With r2SCAN meta-GGA, we obtain for the Y-Cu-Au-Sn compound Y₂CuAuSn₂ in Pm, monoclinic an Y 4d electron count per atom (filled states) of 2.2, an occupied Y 4d band centre relative to EF of -2.59 eV, a Cu 3d electron count per atom (filled states) of 9.7, an occupied Cu 3d band centre relative to EF of -3.58 eV, an Au 5d electron count per atom (filled states) of 9.5 and an occupied Au 5d band centre relative to EF of -5.46 eV.
Calculations on VNi₂Ga/Si(111) with r2SCAN meta-GGA yield an interface energy per unit area of -0.73 J/m2.